First-principles data

r2SCAN meta-GGA predicts that TiTc$_{2}$ [I4/mmm] has a cell volume V (6 atoms) of 87.72 Å³.
PET-OMat-S (machine-learned potential) gives Sc$_{3}$GaAl$_{4}$N$_{8}$ [R-3m] a unit-cell volume (hexagonal axes) of 469.5 Å³ and a number of formula units Z of 3.
DFT (PBEsol) predicts that GaB$_{3}$As$_{4}$ [P-43m] has a unit cell volume (8 atoms) of 125.8 Å³.
r2SCAN meta-GGA gives YSeS [Immm] a volume of the unit cell of 287.6 Å³, a number of atoms in the cell of 12 and a volume per atom of 23.97 Å³.